According to r2SCAN+rVV10, C₂₂H₁₄ (P2₁, no. 4) has an energy above the convex hull of 135 meV/atom, a cohesion energy of 5.61 eV/atom and a crystallographic density Dx of 1.40 g/cc.
At the r2SCAN+rVV10 level, Rb3YAs2S8 (P21) shows an energy above the convex hull of 0.0 meV/atom, a cohesion energy of 3.78 eV/atom and a crystallographic density Dx of 3.25 g/cc.
According to r²SCAN, HfFeCoIn (F4̄3m, no. 216) has an energy above the convex hull of 164 meV/atom, a cohesion energy of 4.67 eV/atom, a crystallographic density Dx of 10.88 g/cc and a DFT+SOC formation energy of -0.133 eV/atom.
At the r²SCAN level, Cs2RbHfOF5 (I4mm) shows an energy above the convex hull of 16 meV/atom, a cohesion energy of 4.94 eV/atom, a crystallographic density Dx of 5.02 g/cc and a DFT+SOC formation energy of -3.371 eV/atom.
At the r2SCAN+U level, Rb₄CuPu₃O₁₂ (P1, no. 1) shows an energy above the convex hull of 79 meV/atom and a crystallographic density Dx of 6.73 g/cc.
According to r²SCAN, Mg₂TiSiN₄ (Pmn2₁, no. 31) has an energy above the convex hull of 94 meV/atom, a cohesion energy of 5.36 eV/atom and a crystallographic density Dx of 3.27 g/cc.
According to r2SCAN+rVV10, Cs₂AgAsBr₆ (Fm3̄m, no. 225) has an energy above the convex hull of 1 meV/atom, a cohesion energy of 2.83 eV/atom and a crystallographic density Dx of 4.81 g/cc.
At the r2SCAN+U level, Sr3NiPtO6 (R-3c) shows an energy above the convex hull of 0.0 meV/atom, a crystallographic density Dx of 6.84 g/cc and a DFT+SOC formation energy of -2.228 eV/atom.
At the r2SCAN+rVV10 level, K₃YU₂Te₆ (C2/m, no. 12) shows an energy above the convex hull of 2 meV/atom, a cohesion energy of 4.23 eV/atom, a crystallographic density Dx of 5.50 g/cc and a DFT+SOC formation energy of -1.356 eV/atom.
At the r2SCAN+U level, KFe2(PO4)2 (P21/c) shows an energy above the convex hull of 0.0 meV/atom and a crystallographic density Dx of 3.45 g/cc.
At the r2SCAN+rVV10 level, Fr₂SCl₆ (Fm3̄m, no. 225) shows an energy above the convex hull of 0.0 meV/atom, a crystallographic density Dx of 4.20 g/cc and a DFT+SOC formation energy of -1.278 eV/atom.
According to r²SCAN, Ag₃RuBr₂F₆ (C2/m, no. 12) has an energy above the convex hull of 0.0 meV/atom, a cohesion energy of 3.29 eV/atom and a crystallographic density Dx of 5.31 g/cc.